Computed values

According to r²SCAN, Al4Mg3 [R-3m, no. 166] has a mean Mg Bader volume of 7.1 Å^3 and a mean Al Bader volume of 28.4 Å^3. At the r²SCAN level, CrNb4S8 [P63/mmc] shows a calculated Eg of 0.00 eV. At the r²SCAN+rVV10 level, VRb3O3Se [R3c, no. 161] shows a ΔE_hull of 15 meV per atom, an atomisation energy per atom of 4.48 eV per atom and a mass per unit volume of 3.67 g/cm3. According to r²SCAN+rVV10, C4H7NO6 [P21/c, no. 14] has a hole mass along the b-axis of 1.9 mₑ and a hole effective mass along a of 44 mₑ. At the r²SCAN + spin-orbit coupling level, K2GeAs2 [Ibam, no. 72] (remark: The undoped crystal's own electrons and holes change the coefficient by 10 μV/K or more up to 10¹⁸ per cm³ at 900 K, and the second set's often at heavier doping and lower temperature too. Those values hang on the gap, and on giving electrons and holes the same relaxation time. r2SCAN usually makes a gap too narrow. HSE06 gives these bands a gap of 1.58 eV) shows an a-axis electrical conductivity per relaxation time σ/τ of the undoped material at 600 K of 8.7e-05 ×10¹⁸ per Ω m s, an a-axis electrical conductivity per relaxation time σ/τ of the undoped material at 900 K of 0.0055 ×10¹⁸ per Ω m s, an undoped electrical conductivity over relaxation time along the b axis at 600 K of 9.4e-05 ×10¹⁸ per Ω m s, an undoped electrical conductivity over relaxation time along the b axis at 900 K of 0.0058 ×10¹⁸ per Ω m s, a σc/τ (undoped, 600 K) of 0.00030 ×10¹⁸ per Ω m s and a σc/τ (undoped, 900 K) of 0.021 ×10¹⁸ per Ω m s. According to r²SCAN + spin-orbit coupling, IrNi4Ti [C2/m, no. 12] has a m_orb(Ti) for M ∥ [1 0 −0.16] of -0.004 μB and an orbital magnetic moment of titanium with spins along the b axis of -0.002 μB. According to r²SCAN with HSE06 band edges, crystalline Mo3TaN4 on amorphous ZrO2 (remark: a learned potential made the glass; doubtful) has a barrier height ΦBp of 4.126 eV. At the N12 level, chalcopyrite-type SnZnSb2 shows a cell volume per atom of 31.3 Å3/atom. According to r²SCAN shifted to the HSE06 gap, IrMg3H5 [C2, no. 5] has a calculated excess of the optical onset over the energy gap of 1.40 eV, a direct absorption onset at α = 10 μm⁻¹ of 1.95 eV and an ideal solar cell efficiency η (thickness L = 0.5 μm, direct absorption) of 2.3 %. At the GGA-PBEsol level, ZnBeHgTe3 [P3m1, no. 156] shows a frequency of the lowest Γ-point optical mode (negative values denote imaginary frequencies) of 26.42 cm^-1. According to r²SCAN, Sc6Mg5Al [Cmmm] has a compression modulus of 56 GPa. According to r²SCAN, PtFeTi2Sb2 [I-42d, no. 122] has a B/G ratio of 2.26, a longitudinal wave velocity of 5.25 km s⁻¹, a transverse speed of sound of 2.77 km s⁻¹, a mean sound velocity vm of 3.10 km s⁻¹, a Debye temperature θD of 350 K and a κph,min of 0.86 W/mK. According to r²SCAN, GaY2As [Cmcm, no. 63] has a band center ε_4s − EF of occupied As states of -10.83 eV, a number of electrons in occupied 4p states per As atom of 4.0 and a band center ε_4p − EF of occupied As states of -2.77 eV. At the rVV10 level, Bi2Sr3Se6 [R-3m, no. 166] shows a calculated direct band gap of 0.576 eV. At the PBEsol+D3(BJ) level, Ca5B3O9F [Cm, no. 8] (-0.75% axial strain in the [010] direction) shows a calculated Eg of 4.21 eV. According to r²SCAN+rVV10, RuOCl2 [Immm, no. 71] (temperature: 300 K) (remark: These force constants put the top of the spectrum at 860 cm⁻¹, where frozen waves give 912, so the fit is doubtful) has a frequency ω at which the normalized cumulative κL reaches 50% of 94 cm^-1 and a frequency ω at which the normalized cumulative κL reaches 90% of 327 cm^-1. At the r²SCAN level, YbAuGaAl2 [I4mm] shows a wavelength of the reflectance dip of 610 nm and a reflectance at the dip of 49 %. At the r²SCAN+rVV10 level, a-Al2O3–Y2O3–ZrO2 (52.4 mol% Al2O3, 38.1 mol% Y2O3, 9.5 mol% ZrO2) (remark: a learned potential made the glass) shows a minimum thermal conductivity at 300 K (Cahill-Pohl model) of 1.1 W/mK, a Cahill–Pohl κ_min in the high-temperature limit of 1.4 W/mK, a longitudinal sound velocity of 6.40 km s⁻¹ and a transverse elastic wave velocity of 3.40 km s⁻¹. At the HSE level, Be2Zn3S3Te2 [R3m] shows a cell volume per atom of 21.0 Å3/atom. According to GGA-PBEsol, Al2CoSO8 [Cmmm, no. 65] has a near-Fermi-level density of states (DOS, window half-width ≈ 0.4 eV) of 0.243 states/eV per atom, a spin polarization near the Fermi level of -59.62 % and a maximum site-projected spin moment of 0.668 μB. According to r²SCAN with HSE06 band edges, a silicon substitutional on boron in Ba2BN2F [Pnma, no. 62] (growth conditions giving the lowest defect formation energy) has a formation energy in the 0 charge state with the Fermi level at the valence band maximum of 2.58 eV, a formation energy in the -1 charge state with the Fermi level at the valence band maximum of 4.54 eV, a formation energy in the -2 charge state with the Fermi level at the valence band maximum of 8.06 eV and a formation energy in the -3 charge state with the Fermi level at the valence band maximum of 11.84 eV. At the r²SCAN level, Mo3NbTa2 [P4/mmm, no. 123] shows a cell volume per atom of 16.6 Å3/atom. At the r²SCAN and r²SCAN+rVV10 level, Ag(NH3)Br [P21/m] shows a high-frequency relative permittivity of 3.60, an ionic dielectric constant of 2.99, an index of refraction of 1.90, an optical anisotropy Δn of 0.073, a sub-bandgap reflectance of 0.096 and an electronic polarisability of 8.88 Å³ per formula unit. According to r²SCAN+rVV10, CrBiSe3 [P21/m, no. 11] (temperature: 600 K) has a phonon frequency below which 50% of the heat is carried for a grain size of 100 nm of 38 cm^-1 and a phonon frequency below which 90% of the heat is carried for a grain size of 100 nm of 103 cm^-1.